DFT results

Formula  Symmetry  Case  Method  Remark  Result  lab value
Be4GeTe5  P3m1  -  r2SCAN+rVV10  -  crystal density 5.29 g/cm^3; ΔE vs. competing phases 31 meV per atom; cohesive energy (E_coh) 3.56 eV/atom  -
NaScCl₄  No. 15  -  HSE06  -  calculated VBM–CBM gap 5.04 eV  -
ZnSbF₆  No. 148  -  r2SCAN  -  elastic stiffness C15 1.0 GPa  -
Sc₂O₂(SeO₃)  No. 14  point defect V_O⁰, site 4e at 0.45 0.65 0.1, O-rich  r2SCAN  -  E_form 3.00 eV  -
Ni₃MoO₄(TeO₃)₂  No. 19  -  r2SCAN+U  -  number of 3d electrons per nickel atom in filled states 8.2; band center ε_3d − E_VBM of occupied Ni states -2.46 eV; number of 4d electrons per molybdenum atom in filled states 3.4; band center ε_4d − E_VBM of occupied Mo states -4.44 eV; number of 5s electrons per tellurium atom in filled states 1.3; band center ε_5s − E_VBM of occupied Te states -8.09 eV  -
Mg₂ZnN₂  No. 12  holes  HSE06 + SOC  -  thermoelectric power at 900 K and a carrier density of 1e+18 cm⁻³ 828 uV/K; thermoelectric power at 900 K and a carrier density of 1e+19 cm⁻³ 629 uV/K; thermoelectric power at 900 K and a carrier density of 1e+20 cm⁻³ 431 uV/K; thermoelectric power at 900 K and a carrier density of 1e+21 cm⁻³ 230 uV/K  -
Nb₃Sb₂Te₅  No. 217  electrons  HSE06 + SOC  -  thermoelectric power at 900 K and a carrier density of 1e+18 cm⁻³ -583 uV/K; thermoelectric power at 900 K and a carrier density of 1e+19 cm⁻³ -497 uV/K; thermoelectric power at 900 K and a carrier density of 1e+20 cm⁻³ -303 uV/K; thermoelectric power at 900 K and a carrier density of 1e+21 cm⁻³ -117 uV/K  -
CaPt₅  No. 191  -  r2SCAN  -  frequency of the highest phonon mode 247 cm-1; phonon band centre 122 cm-1; equivalent Debye temperature for the first phonon frequency moment 234 K; maximum phonon gap 0 cm-1; ZPE 22.7 meV per atom; gravimetric heat capacity at constant volume (298 K) 0.142 J/g·K  -
Mg₃IrZn₂  No. 10  -  r2SCAN  -  bulk elastic modulus 83 GPa  -
Hf₂TaWSi₂  No. 115  -  PBEsol  doubtful: the cell and its end members may not have kept one structure  mixing energy relative to HfTaSi and HfWSi in the P4/nmm structure -31.36 meV per atom  -
BaMg₂InSn  No. 129  -  r2SCAN  -  bulk elastic modulus 39 GPa  -
Rb₂K₂OBr₂  No. 139  -  PBEsol  doubtful  relative permittivity εr (electronic contribution, averaged over directions) 2.849; n∞ (orientational average) 1.688  -
Ba₂MgP₂  No. 72  -  r2SCAN+rVV10  without LO-TO splitting  maximum zone-center phonon frequency (no LO-TO splitting) 332 cm-1  -
Ti₅Ir₆Cu  No. 71  -  r2SCAN  -  Vzz(Cu) 0.21 ×10²¹ V/m²; EFG asymmetry (Cu) 0.33; modulus of the copper nuclear quadrupole coupling e²Qq/h 1.11 MHz; highest nuclear quadrupole resonance frequency of copper 0.565 MHz  -
TlHgIF₂  No. 11  -  r2SCAN+rVV10  -  effective hole mass along a direction tilted 16° from the c axis 0.50 mₑ; hole eff. mass (16° from bc-plane normal) 1.4 mₑ; hole effective mass along [010] 2.6 mₑ  -
V₂CrRh  No. 123  -  r2SCAN  -  volume per atom 13.1 A^3/atom  -
Mn₄SbSe₈  No. 166  -  r2SCAN  -  calculated VBM-to-CBM gap of the insulating spin channel 1.23 eV  -
Cs2LiAsI6  Fm-3m  -  r2SCAN+rVV10  -  ΔE_hull 40 meV per atom; cohesive energy (E_coh) 2.57 eV/atom; crystal density 4.70 g/cm^3; E_form (SOC) -1.063 eV/atom  -
BaPtAg  No. 187  -  r2SCAN  -  colour parameter L* 68; CIELAB red-green coordinate a* 3; CIE 1976 b* coordinate -6; metric chroma C*ab 6  -
BaCaHgBi2  Cmc21  -  r2SCAN+rVV10  -  electronic DOS at the Fermi energy 0.003 per eV per atom  -
Mn₃Ge  No. 221  +1.5% shear strain between [001] and [110]  mBEEF  -  D(E) averaged from about 0.2 eV below to about 0.2 eV above EF 0.856 states/eV per atom; mean Fermi speed 1.568 10⁵ m/s; DOS spin polarization near EF -77.69 %; largest atomic spin magnetic moment 2.381 Bohr magnetons  unstrained Mn3Ge (D0_19, P63/mmc): ordered moment = 2.4 μB (for Mn, 77 K, composition Mn3.4Ge)
Cs3ScF6  P4/mnc  -  r2SCAN  -  mean atoms-in-molecules (AIM) charge on Cs 0.92 e; mean atoms-in-molecules (AIM) charge on Sc 2.23 e; mean atoms-in-molecules (AIM) charge on F -0.83 e  -
YbFe4Ge2  P42/mnm  (100) surface, 7.1 Å film  r2SCAN  doubtful: it includes the strain energy of another functional's geometry  surface energy γ 1.62 J m-2  -
Mo₃Cr₁₃  No. 38  vanadium incorporated on the Cr sublattice (site 3 of 7), 1 in 26  r2SCAN  -  D(E) averaged from about 0.4 eV below to about 0.4 eV above EF 0.691 states/eV per atom  -
TlIn₃H₄Se₄  No. 1  -  PBEsol  doubtful: it includes the strain energy of another functional's geometry  ΔHf -0.24 eV/atom  -
TiTc(110) [Pm3̄m] deposited on InAs(110) [F4̄3m], coincidence cell 3  -  -  r2SCAN+rVV10  -  shortest nearest-neighbor distance across the interface 2.41 Å; interface dipole 0.422 eV  -
Pd₂CuAg  No. 225  -  r2SCAN  -  bulk elastic modulus 151 GPa  -
Rb₅RuO₄F₂  No. 38  -  r2SCAN  -  separation of the two highest valence bands in the VBM spin channel 0.29 eV  -
LaIrPdSb₂  No. 129  -  HSE06  doubtful: it includes the strain energy of another functional's geometry  ΔHf -1.06 eV/atom  -
TiZnPb2  P4/mmm  -  HSE03  -  volume per atom 22.1 A^3/atom  -
BaRhAs2  Cmcm  -  r2SCAN  -  R at λ = 450 nm 42 %; R at λ = 550 nm 44 %; R at λ = 633 nm 46 %; R at λ = 650 nm 45 %  -
Ba3Au4Cu2  C2/m  (010) surface, 9.2 Å film  PBEsol  -  D(E) averaged from about 0.2 eV below to about 0.2 eV above EF 0.341 states/eV per atom  -